Task: estimate the DFT-r2SCAN result for a BaGe6 contact on β-Ga2O3(001).
Answer: γ_int -0.57 J m-2